Calculated properties

At the PET-OMat-S (machine-learned potential) level, TaWCo6 [Pmm2] shows a volume of 11.9 A^3/atom.
According to HSE06, Ge substituting for Co in a sheet of CoAlCl6 (1 in 4) (remark: doubtful) has an ionization potential of 7.46 eV.
At the r2SCAN level, YBeAlO4 [Pnma] shows a density of 4.29 g/cm^3, a formation energy with respect to competing phases of 53 meV per atom and a crystal binding energy relative to isolated atoms of 6.65 eV/atom.
At the r2SCAN level, PdSiF6 [R-3] shows a specific heat capacity at constant volume c_V (T = 298 K) of 0.608 J/(g K).